Calculated properties

Within r2SCAN, NaAcF4 (P4/mmm, tetragonal) is found to have an electric field gradient Vzz at Na of 0.26 ×10²¹ V/m², an EFG asymmetry parameter η at the Na site of 0.00, an absolute value of eQV_zz/h at the sodium nucleus of 0.643 MHz, a highest NQR transition frequency for Na of 0.321 MHz, an electric field gradient Vzz at Ac of 5.94 ×10²¹ V/m² and an EFG asymmetry parameter η at the Ac site of 0.00.
Mn3Se2S4 (P3m1, trigonal) was studied in r2SCAN+rVV10, where its density equals 4.34 g/cc.